DFT results

Crystal  Space group  System  Functional  Result
CrTiMoO6  P42nm  at 300 K  r²SCAN+U  3rd-order/2nd-order force ratio in percent for thermal displacements with classical statistics 14; 4ph percentage of the scattering rate of heat-carrying modes 15; coherence contribution to lattice thermal conductivity in percent 14
ScPd8Sb2  Immm  -  r2SCAN  magnitude of the Sb quadrupole coupling constant 54.5 MHz; highest Sb NQR frequency 15.2 MHz
In2P4SnZn  I-42m, no. 121  antisite zinc on the indium sublattice (ZnIn)  HSE06  acceptor level (−/0) above E_v 0.03 eV; acceptor level (−/0) below E_c 1.42 eV
AgIn5S8  P-42m, no. 111  at 300 K  r²SCAN+rVV10  3rd-order/2nd-order force ratio in percent for thermal displacements with classical statistics 20; 4ph percentage of the scattering rate of heat-carrying modes 21; coherence contribution to lattice thermal conductivity in percent 6
NbS4Ta2Te2  P3m1, no. 156  -  HSE06  largest unsigned sphere-projected magnetic moment among niobium sites 0.44 μB; largest unsigned sphere-projected magnetic moment among tantalum sites 0.34 μB; largest unsigned sphere-projected magnetic moment among tellurium sites 0.12 μB
MoO5Y2  Pnma, no. 62  at 300 K  r²SCAN+U  phonon thermal conductivity in the a direction inside one 100 nm grain 4.4 W m⁻¹ K⁻¹; grain-interior phonon thermal conductivity parallel to b at 100 nm grain size 6.7 W m⁻¹ K⁻¹; intragrain lattice thermal conductivity along c for a grain size of 100 nm 4.8 W m⁻¹ K⁻¹
Mg10Pd2Sr  Fmmm, no. 69  -  r2SCAN  calculated band gap E_g 0.00 eV
Co2MnNb4Se12  C2/m, no. 12  -  r²SCAN+rVV10  mean Bader atomic volume of cobalt 11.2 Å3; mean Bader atomic volume of manganese 13.4 Å3; mean Bader atomic volume of niobium 13.1 Å3; mean Bader atomic volume of selenium 26.3 Å3